DFT results

We ran r²SCAN on Ti6C2ON3 in C2/m, monoclinic and found that its mean Bader charge (Ti) is 1.80 e, its mean Bader charge (C) is -1.98 e, its mean Bader charge (O) is -1.44 e and its mean Bader charge (N) is -1.80 e.
When GaFeMnTa in F-43m, cubic is calculated with r²SCAN, the mean Bader charge (Ta) is 0.58 e, the mean Bader charge (Mn) is 0.04 e, the mean Bader charge (Fe) is -0.28 e and the mean Bader charge (Ga) is -0.34 e.
When MoScSi in Pnma, orthorhombic is calculated with r²SCAN, the mean Bader charge (Sc) is 1.51 e, the mean Bader charge (Mo) is -0.19 e and the mean Bader charge (Si) is -1.31 e.
We ran r²SCAN on Au3CaBa5 in P2/m, monoclinic and found that its mean Bader charge (Ba) is 0.97 e, its mean Bader charge (Ca) is 1.05 e and its mean Bader charge (Au) is -1.96 e.
We ran r²SCAN on ZnGeF6 in R-3, rhombohedral and found that its mean Bader charge (Zn) is 1.58 e, its mean Bader charge (Ge) is 2.83 e and its mean Bader charge (F) is -0.74 e.
We ran r²SCAN on RhGeF6 in P-1, triclinic and found that its mean Bader charge (Rh) is 1.38 e, its mean Bader charge (Ge) is 2.80 e and its mean Bader charge (F) is -0.70 e.
We ran r²SCAN on AlPdGd in Pnma, orthorhombic and found that its mean Bader charge (Gd) is 1.45 e, its mean Bader charge (Pd) is -2.35 e and its mean Bader charge (Al) is 0.90 e.
When NaAgC2O6 in R-3, rhombohedral is calculated with r²SCAN, the mean Bader charge (Na) is 0.90 e, the mean Bader charge (Ag) is 1.30 e, the mean Bader charge (C) is 2.38 e and the mean Bader charge (O) is -1.16 e.
We ran r²SCAN on Mn8Zr3Si in Cm, monoclinic and found that its mean Bader charge (Zr) is 1.23 e, its mean Bader charge (Mn) is -0.36 e and its mean Bader charge (Si) is -0.77 e.
We ran r²SCAN+rVV10 on PdNF in P-1, triclinic and found that its mean Bader charge (Pd) is 0.73 e, its mean Bader charge (N) is -0.08 e and its mean Bader charge (F) is -0.65 e.
We ran r²SCAN on CrGeON in Pmc2_1, orthorhombic and found that its mean Bader charge (Cr) is 0.84 e, its mean Bader charge (Ge) is 2.14 e, its mean Bader charge (O) is -1.35 e and its mean Bader charge (N) is -1.64 e.
We ran r²SCAN on Au5Zn3In in P63/mcm and found that its mean Bader charge (Au) is -0.50 e, its mean Bader charge (Zn) is 0.62 e and its mean Bader charge (In) is 0.65 e.
We ran r²SCAN+rVV10 on InAu2Te3 in Cc, monoclinic and found that its mean Bader charge (Au) is -0.27 e, its mean Bader charge (In) is 0.76 e and its mean Bader charge (Te) is -0.08 e.
We ran r²SCAN on Ni2TmP2 in I4/mmm, tetragonal and found that its mean Bader charge (Tm) is 1.69 e, its mean Bader charge (Ni) is -0.06 e and its mean Bader charge (P) is -0.79 e.
We ran r²SCAN on Al2Pd7Zr in I4/mmm, tetragonal and found that its mean Bader charge (Zr) is 1.82 e, its mean Bader charge (Pd) is -0.82 e and its mean Bader charge (Al) is 1.97 e.
When C11H16N2O5S in P-1, triclinic is calculated with r²SCAN+rVV10, the mean Bader charge (C) is 0.20 e, the mean Bader charge (H) is 0.14 e, the mean Bader charge (O) is -0.96 e, the mean Bader charge (N) is -0.50 e and the mean Bader charge (S) is 1.28 e.